r²SCAN predicts that NaBaTeF (P4/nmm) has a minimum optical phonon frequency ω_min at the Γ point (imaginary modes negative) of 60.49 1/cm, an orientationally averaged electronic relative permittivity εr,∞ of 4.142, a n∞ (orientational average) of 2.035 and a linear birefringence (e-ray index minus o-ray index) of -0.095.
r2SCAN+rVV10 with HSE06 band edges gives a substitutional Si impurity at the Al site in ordered In₀.₈₇₅Al₀.₁₂₅P (F-43m) a (0/+1) donor level above the valence band of 1.69 eV and a (0/+1) donor level below the conduction band of 0.01 eV.
r²SCAN gives BaSr2TiO5 (Immm) an effective electron mass in the a direction of 1.4 m₀, an electron effective mass along [001] of 3.4 m₀ and an effective mass of electrons along the crystallographic b axis of 3.5 m₀.
r²SCAN gives Pd₂ZrAl (P6₃/mmc) a K0 of 159 GPa.
PET-OMat-S (machine-learned potential) gives SnGe₂C (R3m) a minimum optical phonon frequency ω_min at the Γ point (imaginary modes negative) of 75.25 1/cm.
r2SCAN+rVV10 with HSE06 band edges predicts that Na on the Au site in Na₂AuSb (Cmcm) (at the chemical potential limit most favorable to the defect) has an energy of formation for net charge 0 with the electron chemical potential at the VBM of 0.64 eV.
r2SCAN+U predicts that BaFe2F8 (C2) has an antiferromagnetic transition temperature of 119 K, a T_ord (mean field) of 240 K, a Curie–Weiss temperature of -251 K, a width of the magnon spectrum of 25 meV, a highest magnon speed of 8.8 km s⁻¹ and a slowest magnon speed of 2.1 km s⁻¹.
r²SCAN gives RaBe₂P₂ (I4/mmm) an electron band mass of 0.49 m₀.
r²SCAN predicts that InTiS₂ (R-3m) has a rigidity modulus of 22.3 GPa, a tensile modulus of 57.7 GPa, a Poisson's ratio of 0.30, a density of 4.41 g/cc, a hydrostatic bulk modulus of 46.5 GPa and an elastic anisotropy index Aᵁ of 4.4.
HSE06 + SOC predicts that n-type conduction in strontium metatantalate (SrTa₂O₆) (C2/m) has a (S²σ/τ)_max at T = 300 K subject to abs(S) ≥ 100 μV/K of 8.1 ×10¹⁰ W/(m K² s).
N12 gives ordered YSi₁.₅Ge₁.₅ (Amm2) (m/n superlattice, m = 1, n = 1) a theoretical bandgap energy of 0.00 eV.
LDA+U predicts that ZnMn₄O₅ (I-4) has a turn angle per unit length of the magnetic spiral by the generalized Bloch theorem (GBT) of 223 ° per nm.
r²SCAN gives KCu₂F₈ (I422) a nearest-neighbour Cu–F distance of 1.74 Å and a nearest-neighbour K–F distance of 2.72 Å.
r2SCAN+rVV10 shifted to the HSE06 gap gives Rb₂SmPuTe₄ (P2/m) a n(0) of 2.40, an electronic part of the relative permittivity (εel) of 5.78, a n(589 nm) of 2.68, a double refraction at long wavelengths of 0.198, a double refraction for 589 nm light of 0.399 and a photon energy at which the direct absorption coefficient reaches 1 μm⁻¹ of 2.03 eV.
HSE predicts that CeUO₄ (R-3m) has a theoretical direct band gap of 1.66 eV.
HSEsol predicts that cesium tetrachlorocuprate(II) (Cs₂CuCl₄) (Pnma) (remark: from a calculation that gave no moduli) has a second-order elastic constant C11 of 21.3 GPa, a second-order elastic constant C12 of 6.8 GPa, a second-order elastic constant C13 of 11.2 GPa, a second-order elastic constant C33 of 21.6 GPa, a second-order elastic constant C44 of -1.4 GPa and a second-order elastic constant C66 of 2.7 GPa.